Calculated properties

| formula | space group | functional | wavelength (dip in reflectance) [nm] | reflectance (dip in reflectance) [%] |
|---|---|---|---|---|
| C4 Hf1 Nb2 Ti1 | P2/m | r2SCAN | 640 | 31 |
| Nb1 Ru3 Ta2 | Pmma | r2SCAN | 570 | 55 |
| Na3PdH4 | Pmn21 | r2SCAN | 440 | 9 |
| Ge3 La5 P1 | P63/mcm | r2SCAN | 740 | 40 |
| La2 Pt1 Rh2 Si3 | Amm2 | r2SCAN | 480 | 38 |
| Cu1 Ga1 Ni1 Zn1 | P4mm | r2SCAN | 540 | 42 |
| Al3 Pt2 Rh1 Zr3 | P-62m | r2SCAN | 400 | 44 |
| Cu1 Fe1 V1 | Cmcm | r2SCAN | 490 | 50 |
| Pt3 Tm5 | P63/mcm | r2SCAN | 480 | 51 |
| Hg1 Yb1 | Pm-3m | r2SCAN | 530 | 53 |
| C1 Hf2 Sn1 | R3m | r2SCAN | 550 | 44 |
| Sr2In3Ga5 | P-4m2 | r2SCAN | 520 | 57 |
| Ge1 Pd5 Zr1 | P4/mmm | r2SCAN | 400 | 50 |
| Ag1 Ga1 La1 | Pmma | r2SCAN | 620 | 47 |
| Mg3 Pd2 Sr4 | C2/m | r2SCAN | 390 | 40 |
| hexagonal Laves phase YOs2 | - | r2SCAN | 490 | 56 |
| Bi2 Ca6 N1 O1 | Fm-3m | r2SCAN | 710 | 11 |
| Cu1 Ga1 Ru1 Zn1 | Pmmm | r2SCAN | 450 | 37 |
| Au1 Ga2 La1 Mg1 | Imm2 | r2SCAN | 400 | 53 |
| Al1 Cu1 Ir1 Sc1 | F-43m | r2SCAN | 510 | 33 |
| Pt1 Rh5 Ta6 | Immm | r2SCAN | 720 | 51 |
| Al2 Si2 Sr1 | P63/mmc | r2SCAN | 740 | 39 |
| Mo1 P2 | C2/m | r2SCAN | 730 | 40 |
| Ba2 Si1 Sn1 Zn2 | P-6m2 | r2SCAN | 520 | 32 |
| ZrTi2SnC | P4/mmm | r2SCAN | 460 | 44 |
| Ba2 Pt2 Sr1 | P4/mbm | r2SCAN | 610 | 34 |
| La1 Pt2 Ti1 Zn1 | I-4m2 | r2SCAN | 420 | 42 |
| Cs2AuZnO | P21/m | r2SCAN+rVV10 | 560 | 21 |
| Al2 Mn1 V1 | F-43m | r2SCAN | 470 | 42 |
| B1 La1 Pd6 | R-3m | r2SCAN | 510 | 44 |
| Cu2PdGeSe4 | I-42m | r2SCAN | 450 | 19 |
| Ca1 Ga1 Ir1 Y1 | Amm2 | r2SCAN | 440 | 47 |